Computed values

[r²SCAN] PdTe2 (Pa-3): logarithmically averaged phonon energy ħω_log = 10.5 meV, clean-limit London penetration depth (r2SCAN) = 81 nm, intrinsic coherence length ξ0 from r²SCAN = 63 nm, relative width of the superconducting gap distribution on the Fermi surface (r2SCAN functional) = 58 %, r2SCAN product λ⟨ω²⟩ of EPC constant and mean square phonon frequency = 116 meV²